vacant triply coordinated oxygen site next to one Nb and one La atom in HfO2 with Δμ(O) set to −3 eV
functional: VASP (PBEsol, Makov-Payne)
remark: Fermi level 2 eV below the conduction edge
formation energy: 1.95 eV